First-principles data

monoclinic CaMg₃Ir (P2₁/m) was studied in DFT-r2SCAN, where its hyperbolic window width equals 0.00 eV and its mean imaginary part of the interband dielectric function from 800 to 2500 nm equals 41.
Zr3Zn5 (Cmcm) was studied in DFT-r2SCAN, where its hyperbolic window width equals 0.00 eV and its mean imaginary part of the interband dielectric function from 800 to 2500 nm equals 42.
rhombohedral Ba₂Au₆ZnAl (R3̄m) was studied in DFT-r2SCAN, where its hyperbolic window width equals 0.00 eV and its mean imaginary part of the interband dielectric function from 800 to 2500 nm equals 31.
Within DFT-r2SCAN, orthorhombic Ni₂Pd₄As₃ (Amm2) is found to have a hyperbolic window width of 0.00 eV and a mean imaginary part of the interband dielectric function from 800 to 2500 nm of 28.
Within DFT-r2SCAN, monoclinic YScAu₆ (C2/m) is found to have a hyperbolic window width of 0.00 eV and a mean imaginary part of the interband dielectric function from 800 to 2500 nm of 34.
orthorhombic La₂Pt₄Ga₃ (Cmce) was studied in DFT-r2SCAN, where its hyperbolic window width equals 0.00 eV and its mean imaginary part of the interband dielectric function from 800 to 2500 nm equals 44.
Within DFT-r2SCAN, orthorhombic Mn₂FeAl (Pmmm) is found to have a hyperbolic window width of 0.00 eV and a mean imaginary part of the interband dielectric function from 800 to 2500 nm of 46.
tetragonal Sr₂Ag₃ZnGa₄ (P4̄m2) was studied in DFT-r2SCAN, where its hyperbolic window width equals 0.00 eV and its mean imaginary part of the interband dielectric function from 800 to 2500 nm equals 32.
PtCuAl (Fdd2) was studied in DFT-r2SCAN, where its hyperbolic window width equals 0.13 eV and its mean imaginary part of the interband dielectric function from 800 to 2500 nm equals 30.
orthorhombic Ba₄SbOTe (Cmcm) was studied in r²SCAN+rVV10, where its hyperbolic window width equals 0.00 eV and its mean imaginary part of the interband dielectric function from 800 to 2500 nm equals 4.9.
ZrMoAl (Imma) was studied in DFT-r2SCAN, where its hyperbolic window width equals 0.00 eV and its mean imaginary part of the interband dielectric function from 800 to 2500 nm equals 44.
rhombohedral Ca₄ScTa₃N₈ (R3̄m) was studied in DFT-r2SCAN, where its hyperbolic window width equals 0.00 eV and its mean imaginary part of the interband dielectric function from 800 to 2500 nm equals 2.8.
rhombohedral TaBe₃ (R3̄m) was studied in DFT-r2SCAN, where its hyperbolic window width equals 0.00 eV and its mean imaginary part of the interband dielectric function from 800 to 2500 nm equals 39.
monoclinic NaCuSe₃ (C2/c) was studied in DFT-r2SCAN, where its hyperbolic window width equals 0.00 eV and its mean imaginary part of the interband dielectric function from 800 to 2500 nm equals 19.
orthorhombic PdGa₃ (Cmcm) was studied in DFT-r2SCAN, where its hyperbolic window width equals 0.00 eV and its mean imaginary part of the interband dielectric function from 800 to 2500 nm equals 46.
Within DFT-r2SCAN, tetragonal PtZnAl₄ (I4₁/amd) is found to have a hyperbolic window width of 0.00 eV and a mean imaginary part of the interband dielectric function from 800 to 2500 nm of 17.
Hf4NiRh (I422) was studied in DFT-r2SCAN, where its hyperbolic window width equals 0.00 eV and its mean imaginary part of the interband dielectric function from 800 to 2500 nm equals 55.
Within DFT-r2SCAN, tetragonal La₂AuGa₄Al₃ (P4̄m2) is found to have a hyperbolic window width of 0.00 eV and a mean imaginary part of the interband dielectric function from 800 to 2500 nm of 45.
Within DFT-r2SCAN, orthorhombic AgIn₅ (Cmmm) is found to have a hyperbolic window width of 0.00 eV and a mean imaginary part of the interband dielectric function from 800 to 2500 nm of 63.
Within DFT-r2SCAN, trigonal ordered Hf₀.₇₅Zr₀.₂₅As (P3m1) is found to have a hyperbolic window width of 0.00 eV and a mean imaginary part of the interband dielectric function from 800 to 2500 nm of 36.
NbV2Rh3 (P4/mmm) was studied in DFT-r2SCAN, where its hyperbolic window width equals 0.00 eV and its mean imaginary part of the interband dielectric function from 800 to 2500 nm equals 46.
rhombohedral Ca₄PdAu₂ (R3̄m) was studied in DFT-r2SCAN, where its hyperbolic window width equals 0.00 eV and its mean imaginary part of the interband dielectric function from 800 to 2500 nm equals 42.
tetragonal La₂NiPt₃Sn₄ (P4̄m2) was studied in DFT-r2SCAN, where its hyperbolic window width equals 0.00 eV and its mean imaginary part of the interband dielectric function from 800 to 2500 nm equals 28.
tetragonal ordered NbW₀.₈Mo₀.₂ (P4/mmm) was studied in DFT-r2SCAN, where its hyperbolic window width equals 0.00 eV and its mean imaginary part of the interband dielectric function from 800 to 2500 nm equals 28.